First-principles data

CuCoPtS4 in Imma by DFT (r2SCAN) -> atomic volume 16.4 Å^3/atom
Zr3WN6 in Cmc21 by DFT (r2SCAN) -> average atomic basin volume of zirconium from Bader analysis 10.9 Å3, average atomic basin volume of tungsten from Bader analysis 11.8 Å3, average atomic basin volume of nitrogen from Bader analysis 13.4 Å3
Sn5TeS4 in C2/m, holes by HSE06+SOC -> maximum S²σ/τ at 600 K 18 ×10¹⁰ W/(m K² s)
(110)-oriented Ba2In2O5 surface in Ima2, terminated by a half layer of In, with BaO beneath by DFT (r2SCAN) -> γ_avg 0.97 J/m2, average isotropic surface stress (positive = tensile) 0.3 N/m
Sr5Ga6 in Cmmm by DFT (r2SCAN) -> mean Bader effective charge QB of Sr 1.31 e, mean Bader effective charge QB of Ga -1.09 e
Ag2CdHfSe2Te2 in Fmm2 by PET-OMAD-S (machine-learned potential) (remark: without LO-TO splitting) -> maximum zone-center phonon frequency (no LO-TO splitting) 227 cm⁻¹
NpO(AsO4) in C2/c by DFT (r2SCAN) -> As-site Vzz 2.68 ×10²¹ V/m², ηQ(As) 0.92, As NQCC (absolute value) 20.2 MHz, frequency of the uppermost As NQR line 11.4 MHz
NdBr2F in R3m by hybrid DFT (HSE06) (remark: 4f levels left out) -> calculated direct band gap 4.92 eV
Tl2CaP2O6 in R-3m by r2SCAN shifted to the HSE06 gap+SOC -> refractive index n (λ → ∞) 1.95, high-frequency dielectric constant 3.79, n(589 nm) 2.00, birefringence Δn at long wavelengths 0.028, double refraction for 589 nm light 0.025, V-number 28
Sc5C3N in P63mc by DFT (r2SCAN) -> wavenumber of the lowest-lying optical phonon at the Brillouin zone centre (negative if imaginary) 40.77 cm⁻¹
MgMn3CrO8 in Cm by r2SCAN+U and HSE06 -> frequency of the highest polar LO mode 717 cm⁻¹
Ce15B8N25 in R-3c by r2SCAN+rVV10 -> formation enthalpy -1.66 eV per atom
Ti3N2 in R-3c by PBEsol+DMFT at 600 K with a fixed double counting -> magnetic-ion share of the DMFT DOS at the gap edge where that share is smaller (0 if gapless or if a wide band sets the gap) 0.00 %
LaB5O9 in P21/c by r2SCAN shifted to the HSE06 gap -> photon energy at which the direct absorption coefficient reaches 1 μm⁻¹ 7.52 eV, calculated E_onset − Eg 0.06 eV, photon energy at which the direct absorption coefficient reaches 10 μm⁻¹ 7.87 eV, coefficient of direct absorption for 589 nm light 0.00 per μm, ideal solar conversion efficiency of a 0.5 micron thick PV cell without phonon-assisted absorption 0.0 %
Cd4Hg3ZnS8 in Pm by DFT-LDA (remark: doubtful: it includes the strain energy of another functional's geometry) -> formation enthalpy -0.52 eV per atom
Ge2C in I-4m2 by LAK -> calculated energy band gap 0.25 eV
La5Mg2Sn in I4/mmm by DFT (r2SCAN) -> maximum ρλ over the transport axes 30.8 ×10⁻¹⁶ Ω m²
ZnInAlSe4 in I-4 by r2SCAN and r2SCAN+rVV10 -> static k value 9.3
MgNiRh in Imma by DFT (r2SCAN) -> Ni NQCC (absolute value) 3.69 MHz, frequency of the uppermost Ni NQR line 1.88 MHz, Rh-site Vzz -2.51 ×10²¹ V/m², ηQ(Rh) 0.07
Ga2Ge2Te in I41/amd by DFT (r2SCAN) -> magnetization M 0.00 Bohr magnetons per atom
Ca2Ga2O5 in Ima2, electron transport by HSE06+SOC -> thermoelectric power at 600 K and a carrier density of 1e+18 cm⁻³ -443 uV/K, thermoelectric power at 600 K and a carrier density of 1e+19 cm⁻³ -249 uV/K, thermoelectric power at 600 K and a carrier density of 1e+20 cm⁻³ -90 uV/K
(100)-oriented alpha-HIO3 surface, O-terminated, with H, I and O beneath, from the bulk band edges by hybrid DFT (HSE06) -> conduction band minimum below the vacuum level 3.10 eV
Mg4ZrTa3N8 in R-3m by DFT (r2SCAN) -> Zr 4d orbital occupancy per atom 2.3, mean energy of the filled zirconium 4d states measured from the Fermi level -5.14 eV, Ta 5d orbital occupancy per atom 3.0, mean energy of the filled tantalum 5d states measured from the Fermi level -5.03 eV, N 2p orbital occupancy per atom 4.5, mean energy of the filled nitrogen 2p states measured from the Fermi level -4.96 eV
WRuCu in I4mm by vdW-DF-cx -> calculated energy band gap 0.00 eV